Computed values

hafnon (HfSiO₄), F_O–La_Hf complex / r2SCAN (remark: the host may rearrange around F_O–La_Hf(-2)) / metastable (2-/-) CTL above the VBM: 4.38 eV
α-Al₂O₃ in R3̄c, Zr_Al–Hᵢ complex / HSE06 / metastable (+/2+) CTL above the VBM: 5.41 eV / metastable (+/2+) CTL below the CBM: 2.70 eV / metastable (0/+) CTL above the VBM: 3.11 eV / metastable (0/+) CTL below the CBM: 5.00 eV
baddeleyite-type HfO₂, Ca_Hf–Sn_Hf complex / r2SCAN / metastable (2-/-) CTL above the VBM: 0.45 eV / metastable (3-/2-) CTL above the VBM: 4.43 eV
β-Ga2O3 in C2/m, Zn on Ga's site next to a vacancy of O / r2SCAN / metastable (0/+) CTL above the VBM: 2.76 eV / metastable (-/0) CTL above the VBM: 1.69 eV
C-type Sc₂O₃, F_O–V_Sc complex / HSE06 / metastable (-/0) CTL above the VBM: 1.60 eV / metastable (-/0) CTL below the CBM: 4.09 eV / metastable (2-/-) CTL above the VBM: 1.37 eV / metastable (2-/-) CTL below the CBM: 4.33 eV
4H-SiC, B_C–Oᵢ complex / r2SCAN / metastable (0/+) CTL above the VBM: 1.40 eV / metastable (-/0) CTL above the VBM: 1.45 eV
2H-AlN, C_N–Ga_Al complex / r2SCAN / metastable (3+/4+) CTL above the VBM: -0.15 eV / metastable (2+/3+) CTL above the VBM: -0.36 eV
wurtzite GaN, C_N–Zn_Ga complex / r2SCAN / metastable (3+/4+) CTL above the VBM: 0.26 eV / metastable (2+/3+) CTL above the VBM: 0.11 eV / metastable (+/2+) CTL above the VBM: 0.33 eV / metastable (0/+) CTL above the VBM: -0.09 eV / metastable (-/0) CTL above the VBM: 0.35 eV
Si₂N₂O in Cmc2₁, B_Si–V_N complex / HSE06 (remark: B_Si–v_N can rearrange into a lower defect) / metastable (0/+) CTL above the VBM: 0.65 eV / metastable (0/+) CTL below the CBM: 5.96 eV / metastable (-/0) CTL above the VBM: 5.42 eV / metastable (-/0) CTL below the CBM: 1.19 eV / metastable (2-/-) CTL above the VBM: 5.24 eV / metastable (2-/-) CTL below the CBM: 1.36 eV
cubic Y2O3 in Ia-3, F on O's site next to Ge on Y's site / HSE06 / metastable (+/2+) CTL above the VBM: 3.75 eV / metastable (+/2+) CTL below the CBM: 1.90 eV / metastable (0/+) CTL above the VBM: 2.81 eV / metastable (0/+) CTL below the CBM: 2.85 eV / metastable (3-/2-) CTL above the VBM: 5.58 eV / metastable (3-/2-) CTL below the CBM: 0.08 eV
sphalerite ZnSe, N_Se–N_Se complex / r2SCAN (remark: the host may rearrange around N_Se–N_Se(+2)) / metastable (+/2+) CTL above the VBM: 0.98 eV
hexagonal La2O3 in P-3m1, N on O's site next to Sr on La's site / r2SCAN (remark: the host may rearrange around N_O–Sr_La(0)) / metastable (-/0) CTL above the VBM: 1.05 eV
ZnTe in F-43m, Cl on Te's site next to interstitial H / HSE06 / metastable (+/2+) CTL above the VBM: 1.03 eV / metastable (+/2+) CTL below the CBM: 1.21 eV
cubic In₂O₃, Mo_In–V_In complex / HSE06 (remark: the host may rearrange around Mo_In–v_In(+3)) / metastable (2+/3+) CTL above the VBM: 1.41 eV / metastable (2+/3+) CTL below the CBM: 1.19 eV
rutile SnO₂ in P4₂/mnm, V_O–V_O complex / r2SCAN / metastable (2+/3+) CTL above the VBM: -0.31 eV
monoclinic ZrO₂ in P2₁/c, Al_Zr–C_O complex / HSE06 / metastable (2-/-) CTL above the VBM: 3.47 eV / metastable (2-/-) CTL below the CBM: 1.74 eV / metastable (3-/2-) CTL above the VBM: 3.31 eV / metastable (3-/2-) CTL below the CBM: 1.90 eV
rutile GeO₂ in P4₂/mnm, Sb_Ge–V_O complex / HSE06 / metastable (2+/3+) CTL above the VBM: 1.25 eV / metastable (2+/3+) CTL below the CBM: 2.49 eV / metastable (+/2+) CTL above the VBM: 1.18 eV / metastable (+/2+) CTL below the CBM: 2.56 eV
low quartz (SiO₂), As_Si–Hᵢ complex / r2SCAN / metastable (0/+) CTL above the VBM: 1.04 eV / metastable (-/0) CTL above the VBM: 6.17 eV / metastable (2-/-) CTL above the VBM: 5.84 eV